First-principles data

When Zn vacancy in MgCdZn2Te4 (space group I-42m) is calculated with r2SCAN+rVV10 with HSE06 band edges (remark: further charges may be stable), the transition level ε(0/2+) measured from the VBM is 0.05 eV, the transition level ε(0/2+) measured down from the CBM is 2.19 eV, the transition level ε(2−/1−) measured from the VBM is 0.86 eV and the transition level ε(2−/1−) measured down from the CBM is 1.38 eV.

We ran HSE06 on Ca on Y's site in cubic Y2O3 (space group Ia-3) (remark: the host may rearrange around Ca_Y(+1)) and found that its transition level ε(0/1+) measured from the VBM is 0.37 eV and its transition level ε(0/1+) measured down from the CBM is 5.28 eV.

When a selenium antisite on the oxygen site in Bi2Sr2O2Se3 (space group C2/m, monoclinic) is calculated with r2SCAN with HSE06 band edges (remark: further charges may be stable), the transition level ε(0/1+) measured from the VBM is 0.05 eV, the transition level ε(0/1+) measured down from the CBM is 1.64 eV and the transition level ε(2−/0) measured from the VBM is 1.49 eV.

We ran r2SCAN with HSE06 band edges on C on P's site in MnP4 (space group Cc) (site 4a at 0.29 0.06 0.52) and found that its transition level ε(1−/0) measured from the VBM is 1.03 eV and its transition level ε(1−/0) measured down from the CBM is 0.69 eV.

We ran HSE06 on an aluminum-on-titanium substitution in anatase (TiO2) (remark: the host may rearrange around Al_Ti(+1)) and found that its transition level ε(0/1+) measured from the VBM is 0.61 eV and its transition level ε(0/1+) measured down from the CBM is 3.04 eV.

When a tin-on-bismuth substitution in monoclinic ScBiO3 is calculated with HSE06, the transition level ε(1−/1+) measured from the VBM is 2.39 eV and the transition level ε(1−/1+) measured down from the CBM is 1.50 eV.

We ran r2SCAN on a defect pair of nitrogen on a lattice site and tin on a lattice site in C (space group Fd-3m, cubic) and found that its transition level ε(0/1+) measured from the VBM is 2.83 eV and its transition level ε(1−/0) measured from the VBM is 3.29 eV.

We ran r2SCAN with HSE06 band edges on P on Al's site in Ga3AlP4 (space group P-43m) and found that its transition level ε(1+/2+) measured from the VBM is 1.17 eV, its transition level ε(1+/2+) measured down from the CBM is 1.12 eV, its transition level ε(0/1+) measured from the VBM is 1.41 eV, its transition level ε(0/1+) measured down from the CBM is 0.89 eV, its transition level ε(1−/0) measured from the VBM is 2.09 eV and its transition level ε(1−/0) measured down from the CBM is 0.21 eV.

We ran HSE06 on the sulfur self-interstitial in KBi2CuS4 (potassium bismuth copper sulfide) (space group Cmc2_1, orthorhombic) (remark: further charges may be stable) and found that its transition level ε(2−/0) measured from the VBM is 1.32 eV and its transition level ε(2−/0) measured down from the CBM is 0.18 eV.

When Bi on S's site in 2H-MoS2 (space group P63/mmc) is calculated with HSE06, the transition level ε(1−/0) measured from the VBM is 0.25 eV and the transition level ε(1−/0) measured down from the CBM is 1.21 eV.

We ran HSE06 on an oxygen-on-nitrogen substitution in w-BN (space group P6_3mc, hexagonal) and found that its transition level ε(1−/1+) measured from the VBM is 5.20 eV and its transition level ε(1−/1+) measured down from the CBM is 1.33 eV.

We ran HSE06 on N on O's site next to a vacancy of O in monoclinic HfO2 (space group P21/c) (remark: at or just beyond a band edge in HSE06) and found that its transition level ε(3−/2−) measured from the VBM is 5.81 eV and its transition level ε(3−/2−) measured down from the CBM is -0.13 eV.